Calculated properties

At the r2SCAN+rVV10 level, SiH4Te (Amm2) shows a unit cell volume of 220.0 Å³ and a number of formula units Z of 2.

According to PBEsol, D0c Pt3Al has a conventional cell volume (Z = 4) of 232.8 Å³.